Q: What does r2SCAN + SOC give for orthorhombic YZrNi₁₀ (space group Pmmm)?
A: The μ_orb of Y (spins ∥ a) is -0.002 Bohr magnetons and the μ_orb of Zr (spins ∥ a) is -0.003 Bohr magnetons.

Q: What does r2SCAN + SOC give for tetragonal ScFeIn₅ (space group P4/mmm)?
A: The orbital moment μL of Fe for spins parallel to the c axis is 0.066 Bohr magnetons and the μ_orb of Fe (spins ∥ a) is 0.072 Bohr magnetons.

Task: estimate the r2SCAN + SOC result for tetragonal Mg₈Co (space group I4/mmm).
Answer: orbital moment μL of Co for spins parallel to the c axis 0.079 Bohr magnetons and μ_orb of Co (spins ∥ a) 0.067 Bohr magnetons

Q: What does r2SCAN + SOC give for tetragonal YTa₂Fe₃ (space group P4/mmm)?
A: The orbital moment μL of Ta for spins parallel to the c axis is -0.004 Bohr magnetons and the μ_orb of Ta (spins ∥ a) is -0.005 Bohr magnetons.